Simulation summary

We ran GGA-PBEsol on Ga<sub>5</sub>P<sub>2</sub>Sb<sub>3</sub> (R3m) and found that its unit-cell volume (hexagonal axes) is 751.8 Å³, its number of formula units Z is 3 and its volume per atom is 25.06 Å³.
We ran GGA-PBE on B<sub>8</sub>N<sub>7</sub>P (Cm) and found that its unit-cell volume (32 atoms) is 211.8 Å³.
We ran r²SCAN on FeCN<sub>2</sub> (P6<sub>3</sub>/mmc) and found that its unit-cell volume (8 atoms) is 81.60 Å³.
We ran GGA-PBEsol on the Co-Ni-Zn compound CoNi<sub>2</sub>Zn (P4/mmm) and found that its unit-cell volume is 43.81 Å³, its number of formula units Z is 1 and its volume per atom is 10.95 Å³.
We ran r2SCAN+rVV10 on GdBiI<sub>6</sub> (gadolinium bismuth iodide) (R3) and found that its unit-cell volume (hexagonal axes) is 1032 Å³ and its number of formula units Z is 3.
When MgWF<sub>6</sub> (magnesium tungsten fluoride) (R-3) is calculated with r2SCAN+U, the unit-cell volume (hexagonal axes, 24 atoms) is 321.1 Å³.
When Ba<sub>2</sub>CaRuO<sub>6</sub> (barium calcium ruthenium oxide) (I4/m) is calculated with HSE06 (remark: not the ground state), the unit-cell volume (20 atoms) is 288.9 Å³.
We ran optB88-vdW on Zr2SnSe6 (P-31m) and found that its unit-cell volume (9 atoms) is 237.5 Å³.
When Rh3CoO6 (Amm2) is calculated with PBE+U, the unit-cell volume (Z = 2) is 223.0 Å³.
When ordered Ba<sub>0.5</sub>Ca<sub>0.5</sub>Mg (P4/mmm) is calculated with MS0, the unit-cell volume (4 atoms) is 145.0 Å³.
When Pt<sub>3</sub>Te<sub>2</sub> (platinum telluride) (R32) is calculated with LDA, the unit-cell volume (hexagonal axes) is 308.1 Å³ and the number of atoms in the cell is 15.
When Ge2IBr3 (C2/m) is calculated with r2SCAN+rVV10, the unit-cell volume is 756.2 Å³ and the number of atoms in the cell is 24.
When rock salt AlSb is calculated with GGA-PBEsol, the unit-cell volume is 191.5 Å³ and the number of atoms in the cell is 8.
We ran r2SCAN+rVV10 on KYIn<sub>2</sub>Cl<sub>6</sub> (potassium yttrium indium chloride) (R3) (remark: doubtful: it relaxed to a cell whose proportions differ from the given one's by over 8%) and found that its unit-cell volume (hexagonal axes) is 919.1 Å³ and its number of atoms in the cell is 30.
When Re<sub>2</sub>AlSi<sub>3</sub> (rhenium aluminum silicide) (Amm2) is calculated with r²SCAN, the unit-cell volume is 158.6 Å³ and the number of atoms in the cell is 12.
We ran rev-vdW-DF2 on Ga<sub>2</sub>PBr (P3m1) and found that its unit-cell volume (Z = 4) is 450.0 Å³ and its volume per atom is 28.12 Å³.
We ran PET-MAD-S 1.6 (machine-learned potential) on TaVS<sub>5</sub> (tantalum vanadium sulfide) (Pm) and found that its unit-cell volume is 146.4 Å³ and its number of formula units Z is 1.
We ran vdW-DF3-opt1 on ZrRuAl2 (F-43m) and found that its unit-cell volume is 252.3 Å³ and its number of atoms in the cell is 16.
We ran r2SCAN+rVV10 on ordered BiBr<sub>1.5</sub>Cl<sub>1.5</sub> (P3) and found that its unit-cell volume is 233.0 Å³, its number of atoms in the cell is 8 and its volume per atom is 29.13 Å³.
When KNaS (P4/nmm) is calculated with LDA, the unit-cell volume is 157.0 Å³ and the number of formula units Z is 2.
When AuTaS<sub>3</sub> (gold tantalum sulfide) (Cmcm) is calculated with r²SCAN, the unit-cell volume is 371.9 Å³ and the number of formula units Z is 4.
We ran optB88-vdW on beta-Ag<sub>2</sub>MoO<sub>4</sub> and found that its unit-cell volume is 818.2 Å³ and its number of atoms in the cell is 56.
We ran HSE06 on spinel ZnGa<sub>2</sub>O<sub>4</sub> and found that its unit-cell volume (Z = 8) is 582.5 Å³.
When Hf<sub>4</sub>Ir<sub>4</sub>Bi<sub>3</sub>Sb (hafnium iridium bismuth antimonide) (P-43m) is calculated with HSE06, the unit-cell volume (12 atoms) is 258.4 Å³.